Computed values

Task: estimate the AFQMC on cohesion (against r²SCAN) result for cubic K2Te (No. 225).
Answer: correction by AFQMC to the cohesive energy 0.00 eV per atom

Task: estimate the AFQMC on cohesion (against r²SCAN+rVV10) result for rhombohedral MgAl2Se4 (No. 166).
Answer: correction by AFQMC to the cohesive energy -0.06 eV per atom

Task: estimate the AFQMC on cohesion (against r²SCAN) result for tetragonal Cu2InGaS4 (No. 121).
Answer: correction by AFQMC to the cohesive energy 0.05 eV per atom

Task: estimate the AFQMC on cohesion (against r²SCAN) result for tetragonal Ba3Y2O5F2 (No. 139).
Answer: correction by AFQMC to the cohesive energy -0.04 eV per atom

Q: What does AFQMC on cohesion (against r²SCAN) give for rhombohedral AuInSe2 (No. 166)?
A: The correction by AFQMC to the cohesive energy is 0.08 eV per atom.

Task: estimate the AFQMC on cohesion (against r²SCAN) result for tetragonal AgGa3As2Se2 (No. 115).
Answer: correction by AFQMC to the cohesive energy 0.08 eV per atom